Q: What does PBEsol+D3 give for LiRbSe2Zn in I-4m2?
A: The volume of the conventional unit cell (10 atoms) is 231.7 Å³.

Task: estimate the PBEsol result for MnZn in Pm-3m.
Answer: cell volume V (2 atoms) 25.45 Å³ and volume per atom 12.72 Å³

Q: What does PBE give for sodium tungstate in P2/c?
A: The volume of the unit cell is 216.9 Å³, the number of formula units Z is 2 and the volume per atom is 15.49 Å³.

Q: What does HSE06 give for BaBiI3Sr2 in P3121?
A: The conventional cell volume (21 atoms) is 962.2 Å³ and the volume per atom is 45.82 Å³.

Q: What does r2SCAN give for HgMg2Te4Zn in P3m1?
A: The unit-cell volume is 263.3 Å³ and the number of formula units Z is 1.

Q: What does r2SCAN give for Ca2Li4Zn3Ga in P-4m2?
A: The conventional cell volume is 204.9 Å³ and the number of formula units Z is 1.

Task: estimate the r2SCAN+SOC result for orthorhombic PtSi in Pnma.
Answer: conventional cell volume 120.3 Å³ and number of formula units Z 4

Task: estimate the r2SCAN result for Al2LiPd in Fm-3m.
Answer: unit cell volume 224.2 Å³ and number of formula units Z 4

Q: What does PBE give for InIrMgPd in F-43m?
A: The conventional cell volume is 265.6 Å³ and the number of atoms in the cell is 16.

Q: What does r2SCAN give for F18O8Pb7V4 in P21/c?
A: The volume of the unit cell is 1028 Å³ and the number of atoms in the cell is 74.

Q: What does PBE give for cubic PbZrO3 in Pm-3m?
A: The unit cell volume is 72.89 Å³ and the number of atoms in the cell is 5.

Q: What does PET-OMAD-S (machine-learned potential) give for BrCl6Cs2Cu in I4/mmm?
A: The cell volume (Z = 2) is 587.3 Å³.

Q: What does PBEsol give for BiHf2Nb in P4/mmm?
A: The cell volume is 83.66 Å³ and the number of formula units Z is 1.

Task: estimate the PBE result for Ba3Nb2O9Sn in Cmmm.
Answer: volume of the unit cell (30 atoms) 426.5 Å³

Task: estimate the r2SCAN result for Co5CuSn3Zr3 in P3m1.
Answer: unit cell volume 187.0 Å³ and number of atoms in the cell 12

Task: estimate the r2SCAN result for BaMnP2Ru in P4/nmm.
Answer: unit cell volume (Z = 2) 206.1 Å³

Q: What does rigid-ion Morse (force field) give for CaO6Sc2Sn in R3?
A: The conventional cell volume (hexagonal axes) is 372.7 Å³ and the number of formula units Z is 3.

Task: estimate the GAM result for CCdMo2 in R3m.
Answer: cell volume V (hexagonal axes, Z = 3) 173.7 Å³

Q: What does r2SCAN+rVV10 give for SnTe2Zn in R3m?
A: The cell volume V (hexagonal axes, 12 atoms) is 393.8 Å³.

Task: estimate the r2SCAN+rVV10 result for As2GeSe4 in P42/m.
Answer: unit cell volume (Z = 2) 409.4 Å³

Q: What does r2SCAN+rVV10 give for Sc2Te in P63/mmc?
A: The volume of the unit cell is 155.5 Å³ and the number of atoms in the cell is 6.

Task: estimate the r2SCAN result for ordered Na0.75Li0.25Cl0.75Br0.25 in P4/mmm.
Answer: unit cell volume (8 atoms) 175.9 Å³

Q: What does MACE-MPA-0 (machine-learned potential) give for Cs3TeO4Cl in P-43m?
A: The cell volume is 275.1 Å³ and the number of atoms in the cell is 9.

Task: estimate the HSEsol result for ZrAl4C4 in P-3m1.
Answer: volume of the unit cell 104.4 Å³, number of atoms in the cell 9 and volume per atom 11.60 Å³